Simulation summary

Q: What does r²SCAN give for RuPS (P21/c)?
A: The F_vib(50 K) is 57 meV per atom, the F_vib(100 K) is 57 meV per atom, the F_vib(200 K) is 49 meV per atom, the F_vib(298 K) is 34 meV per atom, the F_vib(600 K) is -52 meV per atom and the F_vib(1000 K) is -223 meV per atom.

Task: estimate the r²SCAN result for orthorhombic Na2PbO2 (Pbcn, orthorhombic).
Answer: F_vib(50 K) 43 meV per atom, F_vib(100 K) 40 meV per atom, F_vib(200 K) 24 meV per atom, F_vib(298 K) -2 meV per atom, F_vib(600 K) -121 meV per atom and F_vib(1000 K) -336 meV per atom

Task: estimate the r2SCAN+rVV10 result for orthorhombic Cs5Nb2S4Cl9 (Immm, orthorhombic).
Answer: F_vib(50 K) 29 meV per atom, F_vib(100 K) 23 meV per atom, F_vib(200 K) 0.0 meV per atom, F_vib(298 K) -35 meV per atom, F_vib(600 K) -183 meV per atom and F_vib(1000 K) -440 meV per atom

Q: What does r2SCAN+rVV10 give for cubic Mg3ZnTe4 (P-43m, cubic)?
A: The F_vib(50 K) is 27 meV per atom, the F_vib(100 K) is 21 meV per atom, the F_vib(200 K) is -3 meV per atom, the F_vib(298 K) is -38 meV per atom, the F_vib(600 K) is -188 meV per atom and the F_vib(1000 K) is -447 meV per atom.

Task: estimate the r²SCAN result for orthorhombic Tl3VO4 (Imm2, orthorhombic).
Answer: F_vib(50 K) 44 meV per atom, F_vib(100 K) 37 meV per atom, F_vib(200 K) 11 meV per atom, F_vib(298 K) -23 meV per atom, F_vib(600 K) -169 meV per atom and F_vib(1000 K) -418 meV per atom

Task: estimate the r²SCAN result for hexagonal Tb(OH)3.
Answer: F_vib(50 K) 163 meV per atom, F_vib(100 K) 162 meV per atom, F_vib(200 K) 155 meV per atom, F_vib(298 K) 143 meV per atom, F_vib(600 K) 74 meV per atom and F_vib(1000 K) -64 meV per atom

Task: estimate the r2SCAN+rVV10 result for 6H-CdI2 (P3m1, trigonal).
Answer: F_vib(50 K) 12 meV per atom, F_vib(100 K) 2 meV per atom, F_vib(200 K) -34 meV per atom, F_vib(298 K) -83 meV per atom, F_vib(600 K) -276 meV per atom and F_vib(1000 K) -592 meV per atom

Q: What does r2SCAN+U give for orthorhombic CaNi2Fe(PO4)3 (Imma, orthorhombic)?
A: The F_vib(50 K) is 88 meV per atom, the F_vib(100 K) is 87 meV per atom, the F_vib(200 K) is 80 meV per atom, the F_vib(298 K) is 67 meV per atom, the F_vib(600 K) is -6 meV per atom and the F_vib(1000 K) is -154 meV per atom.

Q: What does r²SCAN give for monoclinic Ag2SiF6 (C2/m, monoclinic)?
A: The F_vib(50 K) is 56 meV per atom, the F_vib(100 K) is 51 meV per atom, the F_vib(200 K) is 34 meV per atom, the F_vib(298 K) is 9 meV per atom, the F_vib(600 K) is -106 meV per atom and the F_vib(1000 K) is -315 meV per atom.

Q: What does r²SCAN give for tetragonal Ca4AsPO (I4mm, tetragonal)?
A: The F_vib(50 K) is 37 meV per atom, the F_vib(100 K) is 34 meV per atom, the F_vib(200 K) is 18 meV per atom, the F_vib(298 K) is -9 meV per atom, the F_vib(600 K) is -133 meV per atom and the F_vib(1000 K) is -355 meV per atom.

Q: What does r²SCAN give for Sr2CuF6 (Cmce)?
A: The F_vib(50 K) is 43 meV per atom, the F_vib(100 K) is 41 meV per atom, the F_vib(200 K) is 27 meV per atom, the F_vib(298 K) is 3 meV per atom, the F_vib(600 K) is -111 meV per atom and the F_vib(1000 K) is -319 meV per atom.

Task: estimate the r2SCAN+U result for monoclinic InWO2 (C2/m, monoclinic).
Answer: F_vib(50 K) 49 meV per atom, F_vib(100 K) 45 meV per atom, F_vib(200 K) 29 meV per atom, F_vib(298 K) 5 meV per atom, F_vib(600 K) -110 meV per atom and F_vib(1000 K) -319 meV per atom